Computed values

Formula; Symmetry; Case; Method; Result
Au(O2)F; No. 20; -; r2SCAN+rVV10; CBM effective mass 1.10 m_0
CaPt3O6; No. 65; -; r²SCAN; "shear modulus G 73 GPa; Young's modulus E 195 GPa"
LaNiAs2; No. 119; -; r²SCAN; heat of formation -1.0 eV/atom
alpha-Al2O3; R-3c; interstitial Mo; r2SCAN with HSE06 band edges; transition level ε(0/2-) measured down from the CBM 0.58 eV
Sc2HfGa9; No. 123; -; r²SCAN; DOS(EF) 0.36 per eV per atom
Ca6AuIn3; No. 11; -; r²SCAN; heat of formation -0.5 eV/atom
V2MoGe6; No. 21; -; r²SCAN; DOS(EF) 0.28 per eV per atom
MgPd2F8; No. 12; -; r²SCAN; "mean-field transition temperature TMF 504 K; Weiss temperature -492 K"